Computed values

Q: What does HSE give for Co_Si in amorphous Hf16.67Si16.67O66.67 (at.%) (remark: this method missed its lab check; a learned potential made the glass; only 3 of 6 sites gave a value; often inside a band)?
A: The standard deviation of the vertical -2 → -3 trap level above the valence band edge, taken over sites is 0.34 eV.

Q: What does HSE give for Sn on Zn's site in amorphous InGaZnO4 (remark: this method missed its lab check; a learned potential made the glass)?
A: The standard deviation of the vertical 0 → +1 trap level above the valence band edge, taken over sites is 0.43 eV.

Q: What does HSE give for Ta_Zr in amorphous Zr16.67Si16.67O66.67 (at.%) (remark: this method missed its lab check; a learned potential made the glass)?
A: The standard deviation of the vertical +1 → 0 trap level above the valence band edge, taken over sites is 0.13 eV, the standard deviation of the vertical 0 → +1 trap level above the valence band edge, taken over sites is 0.20 eV and the standard deviation of the vertical -1 → 0 trap level above the valence band edge, taken over sites is 0.43 eV.

Task: estimate the HSE result for Mg on Sc's site in amorphous Sc2O3 (remark: this method missed its lab check; a learned potential made the glass; only 3 of 6 sites gave a value).
Answer: standard deviation of the vertical 0 → -1 trap level above the valence band edge, taken over sites 0.36 eV

Task: estimate the HSE result for Sn_Ta in amorphous Ta28.57O71.43 (at.%) (remark: this method missed its lab check; a learned potential made the glass; only 3 of 6 sites gave a value).
Answer: standard deviation of the vertical -2 → -3 trap level above the valence band edge, taken over sites 0.14 eV

Q: What does HSE give for Se_N in amorphous Si40N40O20 (at.%) (remark: this method missed its lab check in oxides; a learned potential made the glass; only 2 of 6 sites gave a value)?
A: The standard deviation of the vertical +1 → 0 trap level above the valence band edge, taken over sites is 0.62 eV.